Compound; Symmetry; Theory; Remark; Magnetic moment [μB/formula unit]
BaMn₃Co₈Sn₃Sb₂; P4/mmm; DFT (r2SCAN); -; 0.00
MnSi2O6; P-1; r²SCAN+U+rVV10; -; 0.00
RbKP3; Fmmm; r²SCAN+rVV10; -; 0.00
MnFeF4; I41md; r²SCAN+U; -; 0.00
Na₂PtBr₄; I4/m; rev-vdW-DF2; -; 0.00
Ti₂W₂CrMoCo₁₀; Imm2; DFT (PBEsol); another spin order may be lower; 2.27
Co₅Ni₂Cu; P3m1; DFT-LDA; another spin order may be lower; 8.73
ZrVSe2Te2; P3m1; vdW-DF2; another spin order may be lower; 1.18
ZrPt; Cmcm; DFT-LDA; -; 0.00
silver hexachlororhenate; R3̄; r²SCAN+rVV10; -; 0.00
Mg₂MnNpO₈; Cmmm; DFT (r2SCAN); -; 2.00
Ba₂AgBi; Fm3̄m; DFT (r2SCAN); -; 0.00
Ba₂TaMoO₆; R3̄m; DFT (r2SCAN); -; 0.00
Sr₆GaN; C2/m; r²SCAN+rVV10; -; 1.7
NdBiSbO4Cl; I4/mmm; v2-sregTM; another spin order may be lower; 2.99
ScSbTe; P4/nmm; r²SCAN+rVV10; -; 0.00